{"compound": "a-Al0.4O0.6", "system": "Mn_Al, averaged over sites", "method": "HSE06 hybrid DFT", "remark": "this method failed its lab check; a learned potential made the glass; only 3 of 6 sites gave a value", "U_eff (q = +1) [eV]": 1.43}
{"compound": "a-Te0.3333O0.6667", "system": "Ni_Te, averaged over sites", "method": "HSE06 hybrid DFT", "remark": "this method failed its lab check; a learned potential made the glass; only 3 of 6 sites gave a value", "U_eff (q = -2) [eV]": 2.39}
{"compound": "a-In0.4O0.6", "system": "Ni_i, averaged over sites", "method": "HSE06 hybrid DFT", "remark": "this method failed its lab check; a learned potential made the glass; only 2 of 6 sites gave a value", "U_eff (q = +3) [eV]": 1.16}
{"compound": "amorphous HfAl2O5", "system": "Zr on Al's site, mean over sites", "method": "HSE06 hybrid DFT", "remark": "this method failed its lab check; a learned potential made the glass", "U_eff (q = 0) [eV]": 0.13}
{"compound": "a-Al0.5N0.5", "system": "Te_Al, averaged over sites", "method": "HSE06 hybrid DFT", "remark": "this method failed its lab check in oxides; a learned potential made the glass", "U_eff (q = +2) [eV]": 0.28, "U_eff (q = +1) [eV]": 1.87}
{"compound": "amorphous InGaZnO4", "system": "Pd on In's site, mean over sites", "method": "HSE06 hybrid DFT", "remark": "this method failed its lab check; a learned potential made the glass", "U_eff (q = 0) [eV]": 0.78, "U_eff (q = -1) [eV]": 1.84, "U_eff (q = -2) [eV]": 0.43}
{"compound": "a-Hf0.1667Si0.1667O0.6667", "system": "Cu_i, averaged over sites", "method": "HSE06 hybrid DFT", "remark": "this method failed its lab check; a learned potential made the glass", "U_eff (q = +1) [eV]": 3.45, "U_eff (q = 0) [eV]": -0.90}